Computed values

## SrRh (P63/mmc)
r2SCAN results
field gradient Vzz (Sr): 5.48 ×10²¹ V/m²
field gradient's asymmetry (Sr): 0.00
quadrupole coupling size (Sr): 40.4 MHz
highest NQR line (Sr): 6.74 MHz
field gradient Vzz (Rh): 12.2 ×10²¹ V/m²
field gradient's asymmetry (Rh): 0.00

## LaLi2AtO6 (R-3)
r2SCAN results
field gradient Vzz (Li): 0.168 ×10²¹ V/m²
field gradient's asymmetry (Li): 0.00
quadrupole coupling size (Li): 0.163 MHz
highest NQR line (Li): 0.081 MHz
field gradient Vzz (La): -19.0 ×10²¹ V/m²
field gradient's asymmetry (La): 0.00

## GaCoNaF6 (P-31c)
r2SCAN+U results
field gradient Vzz (Na): -0.08 ×10²¹ V/m²
field gradient's asymmetry (Na): 0.00
quadrupole coupling size (Na): 0.202 MHz
highest NQR line (Na): 0.101 MHz
field gradient Vzz (Co): 9.66 ×10²¹ V/m²
field gradient's asymmetry (Co): 0.00

## 2H-silver indium oxide
r2SCAN results
field gradient Vzz (Ag): -19.5 ×10²¹ V/m²
field gradient's asymmetry (Ag): 0.00
field gradient Vzz (In): 7.25 ×10²¹ V/m²
field gradient's asymmetry (In): 0.00
quadrupole coupling size (In): 135 MHz
highest NQR line (In): 22.5 MHz

## TaNiCu2O6 (P1)
r2SCAN+U results
field gradient Vzz (Ni): 5.34 ×10²¹ V/m²
field gradient's asymmetry (Ni): 0.10
quadrupole coupling size (Ni): 20.9 MHz
highest NQR line (Ni): 10.5 MHz
field gradient Vzz (Ta): 14.8 ×10²¹ V/m²
field gradient's asymmetry (Ta): 0.38

## NaCoZrSe3 (P21/m)
r2SCAN results
field gradient Vzz (Na): 0.55 ×10²¹ V/m²
field gradient's asymmetry (Na): 0.04
quadrupole coupling size (Na): 1.38 MHz
highest NQR line (Na): 0.688 MHz
field gradient Vzz (Co): 2.42 ×10²¹ V/m²
field gradient's asymmetry (Co): 0.06

## Mg2Rh5SiP2 (P4/mbm)
r2SCAN results
field gradient Vzz (Mg): 1.20 ×10²¹ V/m²
field gradient's asymmetry (Mg): 0.55
quadrupole coupling size (Mg): 5.77 MHz
highest NQR line (Mg): 1.64 MHz
field gradient Vzz (Si): -0.83 ×10²¹ V/m²
field gradient's asymmetry (Si): 0.00

## Y2NiGa7 (P4mm)
r2SCAN results
field gradient Vzz (Ni): -0.44 ×10²¹ V/m²
field gradient's asymmetry (Ni): 0.00
quadrupole coupling size (Ni): 1.71 MHz
highest NQR line (Ni): 0.856 MHz

## Ca3ZnO4 (Cmmm)
r2SCAN results
field gradient Vzz (Zn): 1.43 ×10²¹ V/m²
field gradient's asymmetry (Zn): 0.96
quadrupole coupling size (Zn): 4.22 MHz
highest NQR line (Zn): 1.12 MHz

## Au6HfSc (C2/m)
r2SCAN results
field gradient Vzz (Sc): 1.17 ×10²¹ V/m²
field gradient's asymmetry (Sc): 0.38
quadrupole coupling size (Sc): 6.22 MHz
highest NQR line (Sc): 1.31 MHz
field gradient Vzz (Hf): 7.52 ×10²¹ V/m²

## Zn2Ir4HfMg (P4/mmm)
r2SCAN results
field gradient Vzz (Mg): 0.17 ×10²¹ V/m²
field gradient's asymmetry (Mg): 0.00
quadrupole coupling size (Mg): 0.812 MHz
highest NQR line (Mg): 0.244 MHz
field gradient's asymmetry (Hf): 0.00

## ZrHf5N5 (C2/m)
r2SCAN results
field gradient Vzz (Zr): -2.00 ×10²¹ V/m²
field gradient's asymmetry (Zr): 0.10
quadrupole coupling size (Zr): 8.51 MHz
highest NQR line (Zr): 2.55 MHz

## C8H8Ag2CoN6O11 (P-1)
r2SCAN+rVV10 results
field gradient Vzz (Co): 11.9 ×10²¹ V/m²
field gradient's asymmetry (Co): 0.84
quadrupole coupling size (Co): 121 MHz
highest NQR line (Co): 24.0 MHz

## NiMnAs4 (P2/m)
r2SCAN results
field gradient Vzz (Mn): 1.86 ×10²¹ V/m²
field gradient's asymmetry (Mn): 0.56
quadrupole coupling size (Mn): 14.8 MHz
highest NQR line (Mn): 4.22 MHz
field gradient Vzz (Ni): 1.06 ×10²¹ V/m²
field gradient's asymmetry (Ni): 0.59

## FeMn3N3 (P6_3/mmc)
r2SCAN results
field gradient Vzz (N): -0.54 ×10²¹ V/m²
field gradient's asymmetry (N): 0.60
quadrupole coupling size (N): 0.269 MHz
highest NQR line (N): 0.242 MHz

## K3Lu(PO4)2 (P21/m)
r2SCAN results
field gradient Vzz (Lu): 9.25 ×10²¹ V/m²
field gradient's asymmetry (Lu): 0.58
quadrupole coupling size (Lu): 780 MHz
highest NQR line (Lu): 161 MHz

## V3TiC2As2 (P3m1)
r2SCAN results
field gradient Vzz (Ti): 1.44 ×10²¹ V/m²
field gradient's asymmetry (Ti): 0.00
quadrupole coupling size (Ti): 8.60 MHz
highest NQR line (Ti): 1.84 MHz

## AgK5O2Se (P4/mmm)
r2SCAN+rVV10 results
field gradient Vzz (Se): 0.45 ×10²¹ V/m²
field gradient's asymmetry (Se): 0.00

## paramontroseite VO2 (Pnma)
r2SCAN+U results
field gradient Vzz (V): 7.77 ×10²¹ V/m²
field gradient's asymmetry (V): 0.36
quadrupole coupling size (V): 9.77 MHz
highest NQR line (V): 2.07 MHz

## TaNb3In2C2 (P3m1)
r2SCAN results
field gradient Vzz (Ta): 10.4 ×10²¹ V/m²
field gradient's asymmetry (Ta): 0.00
quadrupole coupling size (Ta): 800 MHz
highest NQR line (Ta): 171 MHz

## Zn4AuPt3La2 (P-4m2)
r2SCAN results
field gradient Vzz (La): 2.89 ×10²¹ V/m²
field gradient's asymmetry (La): 0.54
quadrupole coupling size (La): 14.4 MHz
highest NQR line (La): 2.99 MHz

## Pd2Pt3Ge2 (C2/m)
r2SCAN results
field gradient Vzz (Pd): -2.60 ×10²¹ V/m²
field gradient's asymmetry (Pd): 0.23
quadrupole coupling size (Pd): 41.5 MHz
highest NQR line (Pd): 12.3 MHz
field gradient Vzz (Ge): 5.48 ×10²¹ V/m²
field gradient's asymmetry (Ge): 0.45

## 3R-calcium digermanide
r2SCAN results
field gradient Vzz (Ca): -1.49 ×10²¹ V/m²
field gradient's asymmetry (Ca): 0.00
quadrupole coupling size (Ca): 1.47 MHz
highest NQR line (Ca): 0.316 MHz
field gradient Vzz (Ge): -8.30 ×10²¹ V/m²
field gradient's asymmetry (Ge): 0.00

## GaZnLa2 (P4/mmm)
r2SCAN results
field gradient Vzz (La): -2.54 ×10²¹ V/m²
field gradient's asymmetry (La): 0.00
quadrupole coupling size (La): 12.6 MHz
highest NQR line (La): 2.71 MHz
field gradient Vzz (Zn): 1.18 ×10²¹ V/m²
field gradient's asymmetry (Zn): 0.00

## Al4PdYGe2 (R-3m)
r2SCAN results
field gradient Vzz (Ge): -1.67 ×10²¹ V/m²
field gradient's asymmetry (Ge): 0.00
quadrupole coupling size (Ge): 7.91 MHz
highest NQR line (Ge): 1.32 MHz

## TcRb2OCl5 (I4mm)
r2SCAN+rVV10 results
field gradient Vzz (Rb): 2.66 ×10²¹ V/m²
field gradient's asymmetry (Rb): 0.11
quadrupole coupling size (Rb): 8.57 MHz
highest NQR line (Rb): 4.29 MHz
field gradient Vzz (Tc): 17.5 ×10²¹ V/m²
field gradient's asymmetry (Tc): 0.00

## Zn5AgCa2 (Cmcm)
r2SCAN results
field gradient Vzz (Ag): 10.8 ×10²¹ V/m²
field gradient's asymmetry (Ag): 0.63

## Ru2CoHf3 (P4/mmm)
r2SCAN results
field gradient Vzz (Co): 0.33 ×10²¹ V/m²
field gradient's asymmetry (Co): 0.00
quadrupole coupling size (Co): 3.34 MHz
highest NQR line (Co): 0.715 MHz
field gradient Vzz (Ru): 0.75 ×10²¹ V/m²
field gradient's asymmetry (Ru): 0.00

## PtBr (platinum monobromide) (R-3m)
r2SCAN+rVV10 results
field gradient Vzz (Br): -2.80 ×10²¹ V/m²
field gradient's asymmetry (Br): 0.00
quadrupole coupling size (Br): 20.9 MHz
highest NQR line (Br): 10.4 MHz

## auerbakhite (MnTl2As2S5)
r2SCAN results
field gradient Vzz (Mn): -2.12 ×10²¹ V/m²
field gradient's asymmetry (Mn): 0.71
quadrupole coupling size (Mn): 16.9 MHz
highest NQR line (Mn): 4.69 MHz
field gradient Vzz (As): -19.2 ×10²¹ V/m²
field gradient's asymmetry (As): 0.26

## ScZrAg6 (Pmm2)
r2SCAN results
field gradient Vzz (Sc): 1.01 ×10²¹ V/m²
field gradient's asymmetry (Sc): 0.13
quadrupole coupling size (Sc): 5.36 MHz
highest NQR line (Sc): 1.15 MHz
field gradient Vzz (Zr): 2.93 ×10²¹ V/m²
field gradient's asymmetry (Zr): 0.32

## CuLaBaTe2S (Cmcm)
r2SCAN+rVV10 results
field gradient Vzz (Ba): 0.68 ×10²¹ V/m²
field gradient's asymmetry (Ba): 0.65
quadrupole coupling size (Ba): 3.89 MHz
highest NQR line (Ba): 2.08 MHz
field gradient Vzz (La): -5.40 ×10²¹ V/m²
field gradient's asymmetry (La): 0.02